Simulation summary

alpha-Bi$_2$O$_5$Se / r²SCAN+rVV10 / formation energy relative to the convex hull: 0.0 meV atom⁻¹ / cohesive energy per atom: 4.01 eV per atom / mass density: 7.61 g/cm^3 / heat of formation with spin-orbit effects included: -1.140 eV per atom; vs measured: formation enthalpy = -959.49 kJ/mol (298.15 K, solution reaction calorimetry)
rhombohedral Sr$_3$AtO$_6$ (R-3) / DFT-r2SCAN / formation energy relative to the convex hull: 0.0 meV atom⁻¹ / mass density: 5.40 g/cm^3 / heat of formation with spin-orbit effects included: -2.043 eV per atom
tetragonal PuCu$_2$LaO$_2$S$_2$ (P4mm) / DFT-r2SCAN / formation energy relative to the convex hull: 47 meV atom⁻¹ / cohesive energy per atom: 5.47 eV per atom / mass density: 7.68 g/cm^3
triclinic C$_6$H$_{20}$N$_2$O$_9$Pt (P-1) / r²SCAN+rVV10 / formation energy relative to the convex hull: 150 meV atom⁻¹ / cohesive energy per atom: 4.19 eV per atom / mass density: 2.46 g/cm^3 / heat of formation with spin-orbit effects included: -0.656 eV per atom
rhombohedral Am$_6$NpO$_{12}$ (R-3) / DFT-r2SCAN / formation energy relative to the convex hull: 0.0 meV atom⁻¹ / cohesive energy per atom: 6.06 eV per atom / mass density: 10.89 g/cm^3 / heat of formation with spin-orbit effects included: -3.375 eV per atom
CsTaI6 (C2/c) / r²SCAN+rVV10 / formation energy relative to the convex hull: 0.0 meV atom⁻¹ / cohesive energy per atom: 3.11 eV per atom / mass density: 5.52 g/cm^3 / heat of formation with spin-orbit effects included: -0.867 eV per atom
tetragonal In$_2$MgO$_4$ (P4$_1$22) / DFT-r2SCAN / formation energy relative to the convex hull: 27 meV atom⁻¹ / cohesive energy per atom: 4.70 eV per atom / mass density: 6.03 g/cm^3
monoclinic BiAg$_2$CsS$_3$ (P2$_1$/c) / r²SCAN+rVV10 / formation energy relative to the convex hull: 0.0 meV atom⁻¹ / cohesive energy per atom: 3.29 eV per atom / mass density: 5.92 g/cm^3 / heat of formation with spin-orbit effects included: -0.545 eV per atom